Compound; Symmetry; Case; Method; Height of occupied surface states above the valence-band maximum (VBM) [eV]; Energy of the lowest unoccupied surface state below the CBM [eV]; Mean of the two principal surface stresses (tension positive) [N/m]
Sc2GeO5; C2/c; (001) surface, ending in half a plane of O over GeO, Sc, half a plane of O and O; r2SCAN; 0.46; 0.12; 0.4